[PBEsol] CuBOSe [Cc, #9]: direction-averaged hole mass mh (harmonic mean) = 0.867 mₑ
[HSE06+D3] AgAuN4Te2 [P-1, #2], -0.75% [010] uniaxial strain (remark: without LO-TO splitting): highest optical phonon frequency at Γ = 2549 cm^-1
[r²SCAN] Ti4FeRu3 [Pmmm, #47]: volume dependence of the magnetic moment, ∂ln m/∂ln V = 6.65, modulus of hydrostatic compression = 209 GPa
[r2SCAN+rVV10 shifted to the HSE06 gap] CsPuCl5 [C2/c, #15]: calculated excess of the optical onset over the energy gap = 0.21 eV, threshold energy for direct absorption of 10 per micrometer = 4.11 eV, optical absorption coefficient for vertical transitions at a wavelength of 589 nm = 0.00 per μm, ideal solar conversion efficiency of a 0.5 micron thick PV cell without phonon-assisted absorption = 8.1 %
[r2SCAN+rVV10] K2Mg2BiSb [P4mm, #99]: closest Mg–Sb contact distance = 2.92 Å, closest Mg–Bi contact distance = 2.97 Å, closest K–Bi contact distance = 3.63 Å, closest K–Sb contact distance = 3.63 Å
[r²SCAN] Nb14MoSn [P4/mmm, #123]: imaginary part of the dielectric constant due to interband transitions at 0.5 eV = 111, imaginary part of the dielectric constant due to interband transitions at 0.75 eV = 72, imaginary part of the dielectric constant due to interband transitions at 1 eV = 50, imaginary part of the dielectric constant due to interband transitions at 1.25 eV = 40, imaginary part of the dielectric constant due to interband transitions at 1.5 eV = 31, imaginary part of the dielectric constant due to interband transitions at 2 eV = 21
[r²SCAN] D03 Fe3Co, (111) facet, Fe termination above Fe and Co: work function = 3.7 eV
[r2SCAN+rVV10] C16H12Br2CuN8 [P-1, #2]: me* = 8.00 mₑ
[r2SCAN with spin–orbit coupling] Hf2Fe3Ir [R-3m, #166]: total spin magnetisation (μ₀M_spin) = 0.88 T
[r²SCAN] Y2ScInN4 [Cmmm], at 2 GPa: a = 6.670 Å, unit-cell edge length b = 9.485 Å, cell length c = 3.358 Å, mass per unit volume = 6.153 g cm⁻³, avg. NN distance rNN = 2.325 Å, d_min(Y–first shell) = 2.369 Å
[r²SCAN] Ca2La2Rh3 [R-3m, #166]: ρλ along the worst axis = 58.0 ×10⁻¹⁶ Ω m²
[r²SCAN] Sr2ClF3 [P-3m1]: ΔE_hull = 63 meV atom⁻¹, cohesive energy per atom = 5.12 eV atom⁻¹, mass per unit volume = 4.24 g cm⁻³
[r²SCAN] Ta2BP [P63/mmc]: enthalpy of formation = -0.9 eV atom⁻¹
[r²SCAN] Ba6ZrO8 [Fm-3m, #225]: εs = 24
[r2SCAN with spin–orbit coupling] Cs3CdH5 [I4/mcm]: r²SCAN bandgap including SOC = 3.06 eV
[r2SCAN+rVV10] defect chalcopyrite CdIn2Se4 [I-4]: ΔE_hull = 0.0 meV atom⁻¹, cohesive energy per atom = 3.20 eV atom⁻¹, mass per unit volume = 5.46 g cm⁻³ [observed: density 5.54 g/cm³ (β)]
[r²SCAN] V4InGeC2 [P-6m2, #187]: imaginary part of the dielectric constant due to interband transitions at 3 eV = 17, imaginary part of the dielectric constant due to interband transitions at 5 eV = 14
[r²SCAN] Pd3Sn2Te2 [P21/c, #14]: Fermi-level DOS including spin-orbit effects = 0.36 per eV per atom
[HSE06] Hf3TiMo4N4 [I4mm, #107]: calculated band gap = 0.0 eV
[PBEsol] TaNbMn2Cr2 [Imm2, #44]: enthalpy of formation = -0.1 eV atom⁻¹
[r2SCAN+U] BaY2CoO5 [Pnma]: pressure coefficient of the band gap dE_g/dP = -21.2 meV/GPa, calculated bandgap volume deformation potential αV = 2.90 eV, calculated hydrostatic deformation potential of the lowest direct gap (dE/d ln V) = 3.00 eV, volume dependence of the magnetic moment, ∂ln m/∂ln V = 0.02, modulus of hydrostatic compression = 136 GPa
[HSE06] NbPt [Pmma, #51], +0.8% [001] uniaxial strain: lowest optical phonon frequency at Γ (imaginary shown as negative) = 79.72 cm^-1
[r2SCAN+rVV10 with HSE06 band edges] PbS(111)/Cu2MgSiS4(010) heterointerface: valence-band edge of the film above that of the substrate = 1.75 eV
[r2SCAN+rVV10] Sn(110)/cubic La(111) stack, coincidence cell 2: interface separation energy = 2.34 J m⁻², shortest nearest-neighbor distance across the interface = 3.10 Å, Φ(film) − Φ(substrate) = 1.18 eV